DFT results

[r2SCAN+rVV10] RbMnUS₃ (Cmcm): hull distance = 14 meV/atom, cohesive energy = 4.82 eV/atom, electronic density of states at the Fermi level N(EF) = 0.21 per eV per atom, bare Sommerfeld coefficient = 2.94 mJ/(mol K²), calculated density = 5.09 g cm⁻³, formation enthalpy with spin-orbit coupling = -1.559 eV/atom
[r2SCAN] Mg₂Pd₂Au (C2/m): hull distance = 81 meV/atom, cohesive energy = 3.57 eV/atom, electronic density of states at the Fermi level N(EF) = 0.32 per eV per atom, bare Sommerfeld coefficient = 3.80 mJ/(mol K²), calculated density = 9.37 g cm⁻³, formation enthalpy with spin-orbit coupling = -0.565 eV/atom
[r2SCAN] CoPtZnAl (F4̄3m): hull distance = 14 meV/atom, cohesive energy = 4.46 eV/atom, electronic density of states at the Fermi level N(EF) = 0.21 per eV per atom, bare Sommerfeld coefficient = 1.96 mJ/(mol K²), calculated density = 10.93 g cm⁻³, formation enthalpy with spin-orbit coupling = -0.581 eV/atom
[r2SCAN+rVV10] K₂Ce₃S₆ (C2/m): hull distance = 30 meV/atom, cohesive energy = 5.13 eV/atom, electronic density of states at the Fermi level N(EF) = 1.25 per eV per atom, bare Sommerfeld coefficient = 32.5 mJ/(mol K²), calculated density = 3.50 g cm⁻³
[r2SCAN+rVV10] amorphous AlSiOxNy (Al:Si = 60:40, O:N = 92:8) (remark: a learned potential made the glass): vibrational entropy at 300 K = 1.60 k_B per atom, phonon zero-point energy = 97.4 meV/atom
[r2SCAN+rVV10] Nb₂VS₆ (C2/m): hull distance = 52 meV/atom, cohesive energy = 5.25 eV/atom, electronic density of states at the Fermi level N(EF) = 0.37 per eV per atom, bare Sommerfeld coefficient = 7.92 mJ/(mol K²), calculated density = 3.98 g cm⁻³
[r2SCAN] YAgW₂O₈ (C2/m): heat capacity at 50 K and constant volume = 50 J/(mol K), heat capacity at 100 K and constant volume = 109 J/(mol K), heat capacity at 200 K and constant volume = 186 J/(mol K), heat capacity at 298 K and constant volume = 227 J/(mol K), heat capacity at 600 K and constant volume = 275 J/(mol K), heat capacity at 1000 K and constant volume = 289 J/(mol K)
[PBEsol+DMFT] TaNbN (P4/nmm): electronic heat capacity coefficient = 4.323 mJ/(mol K²)
[PBEsol+DMFT] Ni5As2 (Ibam), (010) surface, 11.2 Å film: electronic heat capacity coefficient = 15.855 mJ/(mol K²)
[r2SCAN, harmonic] VMo₂C₂ (R3̄m): first phonon band gap edge ratio from r2SCAN (upper/lower, 1 when there is no gap) = 1.84, r2SCAN ZPE = 67.0 meV/atom, S_vib(298 K, r2SCAN) = 97.0 J/(mol K)
[r2SCAN] Y₂CrIr₃ (R3̄m): hull distance = 0.0 meV/atom, cohesive energy = 6.26 eV/atom, electronic density of states at the Fermi level N(EF) = 0.63 per eV per atom, bare Sommerfeld coefficient = 8.88 mJ/(mol K²), calculated density = 12.61 g cm⁻³, formation enthalpy with spin-orbit coupling = -0.743 eV/atom
[r2SCAN+rVV10] amorphous Si–Te–S (10 at.% Si, 50 at.% Te and 40 at.% S) (remark: a learned potential made the glass): vibrational entropy at 300 K = 4.85 k_B per atom, phonon zero-point energy = 32.5 meV/atom
[r2SCAN+rVV10] CsCeBeS₄ (P2₁/m): hull distance = 84 meV/atom, cohesive energy = 4.57 eV/atom, electronic density of states at the Fermi level N(EF) = 0.11 per eV per atom, bare Sommerfeld coefficient = 1.89 mJ/(mol K²), calculated density = 3.96 g cm⁻³
[r2SCAN] TaVC (P3m1): hull distance = 58 meV/atom, cohesive energy = 7.32 eV/atom, electronic density of states at the Fermi level N(EF) = 0.30 per eV per atom, bare Sommerfeld coefficient = 2.10 mJ/(mol K²), calculated density = 10.92 g cm⁻³, formation enthalpy with spin-orbit coupling = -0.582 eV/atom
[r2SCAN] TiNbVAl (F4̄3m): hull distance = 34 meV/atom, cohesive energy = 5.13 eV/atom, electronic density of states at the Fermi level N(EF) = 0.33 per eV per atom, bare Sommerfeld coefficient = 3.08 mJ/(mol K²), calculated density = 5.59 g cm⁻³; vs experiment: TiNbVAl (bcc, Im-3m): density = 5.59 g/cm³
[r2SCAN] Ni3Zn (Pmmn): hull distance = 37 meV/atom, cohesive energy = 3.95 eV/atom, electronic density of states at the Fermi level N(EF) = 0.95 per eV per atom, bare Sommerfeld coefficient = 8.92 mJ/(mol K²), calculated density = 9.08 g cm⁻³